Simulation summary

[r²SCAN+rVV10] cobalt(0001)/magnesium tungstate (−111) (wolframite type) interface: interface distance d_int = 1.66 Å
[r²SCAN+rVV10] bismuth(0001)/hafnium oxide (100) (polar orthorhombic hafnia structure) interface: interface distance d_int = 2.42 Å
[r²SCAN+rVV10] Pt(111) on SiC(110) (zinc blende structure): interface distance d_int = 2.08 Å
[r²SCAN+rVV10] chromium(110)/calcium carbonate (10−14) (calcite type) interface: interface distance d_int = 1.92 Å
[r²SCAN+rVV10] W(110) on LaAlO3(11−20) (rhombohedral perovskite structure): interface distance d_int = 2.16 Å
[r²SCAN+rVV10] gold(001)/lithium aluminate (100) (γ-LiAlO2 type) interface: interface distance d_int = 2.62 Å
[r²SCAN+rVV10] rhenium(0001)/tantalum pentoxide (110) (B-type pentoxide type) interface: interface distance d_int = 1.94 Å
[r²SCAN+rVV10] silver(001)/potassium bromide (001) (rock salt type) interface: interface distance d_int = 3.11 Å
[r²SCAN+rVV10] antimony(0001)/magnesium fluoride (110) (rutile type) interface: interface distance d_int = 2.53 Å
[r²SCAN+rVV10] tungsten disulfide monolayer on a tantalum nitride (100) electrode: vertical distance between the monolayer and the surface = 2.711 Å, work function Φ of the contact = 3.129 eV, vacuum-level shift ΔE_vac upon sheet adsorption = 1.080 eV
[r²SCAN+rVV10] vanadium(110)/Si-terminated ruthenium monosilicide (111) (caesium chloride type) interface: interface distance d_int = 1.74 Å
[r²SCAN+rVV10] gold(111)/hafnium oxide (110) (polar orthorhombic hafnia structure) interface: interface distance d_int = 2.34 Å
[r²SCAN+rVV10] palladium(111)/silica(0001) (quartz structure) interface: interface distance d_int = 2.92 Å
[r²SCAN+rVV10] Ag(111) on PbWO4(101) (scheelite structure): interface distance d_int = 2.43 Å
[r²SCAN+rVV10] cadmium(0001)/TiO2-terminated strontium titanate (001) (cubic perovskite type) interface: interface distance d_int = 2.68 Å
[r²SCAN+rVV10] ruthenium aluminide (110)/silicon nitride (10−10) (β-silicon nitride structure) interface: interface distance d_int = 1.87 Å